Simulation summary

When cadmium monochloride (Immm) is calculated with DFT-r2SCAN, the high-frequency relative permittivity is 4.28.

When LiNbRhGa (F-43m) is calculated with DFT-r2SCAN, the high-frequency relative permittivity is 23.29.

When barium tantalum oxynitride (P4mm) is calculated with DFT-r2SCAN, the high-frequency relative permittivity is 5.40, the lowest optical phonon frequency at Γ is 129 cm⁻¹, the maximum phonon frequency ω_max at Γ (with NAC) is 880 cm⁻¹, the wavenumber of the lowest infrared-active vibration is 129 cm⁻¹ and the static birefringence is 2.37.

We ran DFT-r2SCAN on RaNaF3 (Pm-3m) and found that its high-frequency relative permittivity is 2.43.

When Mg8Ca13Te7O42 (R3) is calculated with DFT-r2SCAN, the high-frequency relative permittivity is 3.43, the lowest optical phonon frequency at Γ is 39 cm⁻¹, the maximum phonon frequency ω_max at Γ (with NAC) is 784 cm⁻¹ and the mean polar phonon frequency is 112 cm⁻¹.

When ThBe2B2O7 (Pnma) is calculated with DFT-r2SCAN, the high-frequency relative permittivity is 3.84, the lowest optical phonon frequency at Γ is 68 cm⁻¹, the maximum phonon frequency ω_max at Γ (with NAC) is 1221 cm⁻¹ and the mean polar phonon frequency is 128 cm⁻¹.

When silver iodide (Fm-3m) is calculated with DFT-r2SCAN, the high-frequency relative permittivity is 6.61. As measured, AgI (phase not stated) has an electronic permittivity of 4.9.

When BaGa2O3S (Imm2) is calculated with DFT-r2SCAN, the high-frequency relative permittivity is 3.77, the lowest optical phonon frequency at Γ is 68 cm⁻¹, the maximum phonon frequency ω_max at Γ (with NAC) is 809 cm⁻¹ and the mean polar phonon frequency is 106 cm⁻¹.

We ran DFT-r2SCAN on HfGeTe4 (Cmc2_1) and found that its high-frequency relative permittivity is 13.30.

When Mg3BaS4 (Pm) is calculated with DFT-r2SCAN, the high-frequency relative permittivity is 3.91, the lowest optical phonon frequency at Γ is 39 cm⁻¹, the maximum phonon frequency ω_max at Γ (with NAC) is 433 cm⁻¹ and the mean polar phonon frequency is 172 cm⁻¹.

When α-Cu2BaSe2 is calculated with DFT-r2SCAN, the high-frequency relative permittivity is 9.00, the lowest optical phonon frequency at Γ is 47 cm⁻¹ and the maximum phonon frequency ω_max at Γ (with NAC) is 196 cm⁻¹.

When Sr3As10P4 (P2_1/c) is calculated with DFT-r2SCAN, the high-frequency relative permittivity is 9.54.

We ran DFT-r2SCAN on K6HgTe4 (P63mc) and found that its high-frequency relative permittivity is 4.23.

When NiGeS (Pca21) is calculated with DFT-r2SCAN, the high-frequency relative permittivity is 25.42, the minimum optical vibrational frequency is 126 cm⁻¹, the maximum phonon frequency ω_max at Γ (with NAC) is 381 cm⁻¹, the greatest of the three principal refractive indices is 5.09 and the average transverse effective charge of nickel is -2.56 e.

When LuK2F5 (Cmcm) is calculated with DFT-r2SCAN, the high-frequency relative permittivity is 2.07.

We ran DFT-r2SCAN on K2NbO4H (Pc) and found that its high-frequency relative permittivity is 3.67, its lowest optical phonon frequency at Γ is 35 cm⁻¹, its maximum phonon frequency ω_max at Γ (with NAC) is 3762 cm⁻¹ and its mean polar phonon frequency is 134 cm⁻¹.

We ran DFT-r2SCAN on AcPbO2Cl (Cmcm) and found that its high-frequency relative permittivity is 4.39, its lowest optical phonon frequency at Γ is 74 cm⁻¹, its maximum phonon frequency ω_max at Γ (with NAC) is 523 cm⁻¹ and its mean polar phonon frequency is 128 cm⁻¹.

We ran DFT-r2SCAN on TaTiLaO6 (P2_12_12_1) and found that its high-frequency relative permittivity is 5.16, its lowest optical phonon frequency at Γ is 56 cm⁻¹, its maximum phonon frequency ω_max at Γ (with NAC) is 857 cm⁻¹ and its mean polar phonon frequency is 140 cm⁻¹.

When SZO (R-3c) is calculated with DFT-r2SCAN, the high-frequency relative permittivity is 4.24, the lowest optical phonon frequency at Γ is -40 cm⁻¹ and the maximum phonon frequency ω_max at Γ (with NAC) is 801 cm⁻¹.

When Sb3AsO6 (P1) is calculated with DFT-r2SCAN, the high-frequency relative permittivity is 4.44.

When CsAsTeO6 (P312) is calculated with DFT-r2SCAN, the high-frequency relative permittivity is 2.94, the lowest optical phonon frequency at Γ is 54 cm⁻¹ and the maximum phonon frequency ω_max at Γ (with NAC) is 744 cm⁻¹.

When ZnKAs (P6_3/mmc) is calculated with DFT-r2SCAN, the high-frequency relative permittivity is 8.36, the lowest optical phonon frequency at Γ is 48 cm⁻¹ and the maximum phonon frequency ω_max at Γ (with NAC) is 268 cm⁻¹.

When TaTlBr6Cl2 (P-1) is calculated with DFT-r2SCAN, the high-frequency relative permittivity is 4.90.

When CsCaCO3F (P-6m2) is calculated with DFT-r2SCAN, the high-frequency relative permittivity is 2.53, the lowest optical phonon frequency at Γ is -99 cm⁻¹ and the maximum phonon frequency ω_max at Γ (with NAC) is 1551 cm⁻¹.